| Crystal | Symmetry | Functional | Remark | Result |
|---|---|---|---|---|
| Sc2CuGa | Fm-3m, No. 225 | r²SCAN | - | cell volume 286.4 Å³; number of formula units Z 4; volume per atom 17.90 Å³ |
| GaVO4 | I-4 | PBEsol+U | - | cell volume (Z = 2) 235.5 Å³ |
| NbMo | Cmmm | PET-OMAD-S (machine-learned potential) | - | cell volume (Z = 2) 65.24 Å³ |
| Pb2ThZrO6 | P4bm, No. 100 | HSE | - | cell volume (Z = 2) 339.0 Å³ |
| Zr2Au2In | P42/mnm | r²SCAN | - | cell volume 406.7 Å³; number of formula units Z 4 |
| Tl2IBr | I4_1/amd, No. 141 | r²SCAN | - | cell volume (16 atoms) 651.7 Å³; volume per atom 40.73 Å³ |
| calcium magnesium dioxide | Pnma, No. 62 | r²SCAN | - | cell volume (Z = 4) 188.2 Å³ |
| Ca3Cr2Si3O12 | Ia-3d, No. 230 | PBE+D3 | - | cell volume (Z = 8) 1738 Å³ |
| TiWN2 | P-6m2 | GGA-PBEsol | - | cell volume (4 atoms) 39.02 Å³ |
| zinc-blende indium monophosphide | - | PBE+D4 | - | cell volume (Z = 4) 204.4 Å³ |
| GdYbV2O8 | I-4m2, No. 119 | r²SCAN | - | cell volume (Z = 2) 319.7 Å³ |
| Sc2ZrNiAu2Al3 | Amm2, No. 38 | r²SCAN | - | cell volume 315.3 Å³; number of formula units Z 2; volume per atom 17.51 Å³ |
| TiHfCN | R3m, No. 160 | GGA-PBE | - | cell volume (hexagonal axes) 132.9 Å³; number of formula units Z 3 |
| SrNi2As2 | I4/mmm, No. 139 | MACE-MPA-0 (machine-learned potential) | - | cell volume (10 atoms) 179.5 Å³ |
| Ta2BP | R-3m, No. 166 | SevenNet-l3i5 (machine-learned potential) | - | cell volume (hexagonal axes) 169.8 Å³; number of atoms in the cell 12 |
| FeBrCl | P2/m, No. 10 | r2SCAN+rVV10 | - | cell volume (Z = 2) 138.8 Å³; volume per atom 23.13 Å³ |
| AlB6Sb7 | R3, No. 146 | GGA-PBEsol | - | cell volume (hexagonal axes, Z = 3) 812.0 Å³ |
| SrCu2Se2 | P-3m1, No. 164 | GGA-PBEsol | - | cell volume 101.4 Å³; number of atoms in the cell 5 |
| Mn5Co | P-62m, No. 189 | GGA-PBEsol | - | cell volume (6 atoms) 61.16 Å³ |
| BaGaSiF | P4/nmm | DFT-LDA | - | cell volume 163.6 Å³; number of formula units Z 2; volume per atom 20.45 Å³ |
| β-sodium metagallate | - | HSE | - | cell volume (Z = 4) 211.7 Å³ |
| La2STeH2 | P-3m1, No. 164 | HSE | - | cell volume (6 atoms) 120.9 Å³ |
| SrWSe4 | I4_1/a, No. 88 | PET-OMAD-S (machine-learned potential) | - | cell volume (Z = 4) 685.5 Å³; volume per atom 28.56 Å³ |
| Li2CuNi5 | I4/mmm, No. 139 | HSE | doubtful | cell volume (16 atoms) 187.1 Å³; volume per atom 11.69 Å³ |